Simulation summary

compound	space group	method	result
rhombohedral SnZrCa$_{2}$O$_{6}$	R3, No. 146	r2SCAN	P$_{s}$ 40.0 μC/cm2; barrier height for polarisation switching, upper bound 10.0 meV/atom; upper bound on the polar well depth 10.0 meV/atom; upper limit of the intrinsic coercive field 7.2 MV/cm; E$_{nonpolar}$ − E$_{polar}$ 10.0 meV/atom
BaUI6	Cc	r2SCAN+rVV10	P$_{s}$ 5.5 μC/cm2; barrier height for polarisation switching, upper bound 9.2 meV/atom; upper bound on the polar well depth 9.2 meV/atom; upper limit of the intrinsic coercive field 13.6 MV/cm; E$_{nonpolar}$ − E$_{polar}$ 9.2 meV/atom
triclinic CrFe$_{3}$Bi$_{4}$O$_{12}$	P1, No. 1	r2SCAN, at 0 K, by one route	P$_{s}$ 77.2 μC/cm2
LiNbO3-type ScFeO$_{3}$	-	r2SCAN+U	P$_{s}$ 101 μC/cm2; barrier height for polarisation switching, upper bound 144 meV/atom; upper bound on the polar well depth 144 meV/atom; upper limit of the intrinsic coercive field 32.7 MV/cm; E$_{nonpolar}$ − E$_{polar}$ 144 meV/atom